Simulation summary

Q: What does HSE06 hybrid DFT give for Pb<sub>Si</sub> in a-Si<sub>2</sub>N<sub>2</sub>O (avg. over sites) (remark: this method failed its lab check in oxides; a learned potential made the glass; the carrier often lies away from the defect)?
A: The (0/+1) donor level above the valence band is 0.25 eV and the (0/+1) donor level below the conduction band is 4.43 eV.